formula & symmetry & functional & net magnetic moment [μB/formula unit] \\
\hline
tetragonal intermetallic ScHfZn$_{2}$ & P4/mmm & r2SCAN & 0.00 \\